Computed values

| crystal | symmetry | method | remark | cell volume [Å³] | number of atoms in the cell | volume per atom [Å³] |
|---|---|---|---|---|---|---|
| C4H5NO4Te | No. 2 | HSE06+D3(BJ) | doubtful: it relaxed to a cell whose proportions differ from the given one's by over 8% | 333.0 | 30 | 11.10 |